DFT results

DFT (r2SCAN) gives In3ScY6 (No. 11) a total magnetic moment of 0.00 μB per formula unit.

DFT (r2SCAN) gives NiS2 (Pnnm) a magnetic moment of 0.00 μB per formula unit.

DFT (r2SCAN) predicts that Nb3TaAl4O16 (No. 3) has a net magnetic moment of 0.00 μB per formula unit.

PBEsol+SOC gives GdH3 (gadolinium trihydride) (No. 194) (remark: other calculations of this phase find no net moment) a magnetic moment per formula unit of 6.95 μB.